1. VCu3S2Te2 in Cmm2: PBEsol volume 21.6 Å³/atom
2. MoAl5 intermetallic in R32: HSE06 elastic constant C33 292.4 GPa, elastic constant C44 105.2 GPa, Poisson's ratio (Hill average) 0.203, longitudinal speed of sound in a polycrystal 7.808 km/s, transverse speed of sound in a polycrystal 4.768 km/s, elastic Debye temperature 633.1 K
3. Heusler InTiAu2: r²SCAN (remark: has imaginary modes; without LO-TO splitting) highest zone-center phonon 149 cm-1
4. Co3Fe in P63/mmc: AM05 magnetic moment 1.80 μB/atom
5. yttrium platinum arsenide (Y5Pt2As) in I4/mcm: r²SCAN states at the Fermi level per eV per atom of its element (Y 4d) 0.82, states at the Fermi level per eV per atom of its element (Pt 5d) 0.15, states at the Fermi level per eV per atom of its element (As 4s) 0.018, states at the Fermi level per eV per atom of its element (As 4p) 0.11
6. yttrium palladium borocarbide(001) in I4/mmm, B termination above 2 Pd: r²SCAN work function 5.47 eV
7. cesium potassium gold oxide (CsK2AuO2) in Pnma: r²SCAN electron mass (along b) 0.59 m_e, electron mass (along c) 2.9 m_e, electron mass (along a) 4.0 m_e
8. strontium cobalt neptunium oxide (SrCoNpO5) in C2/c: r²SCAN+U volume 15.2 Å³/atom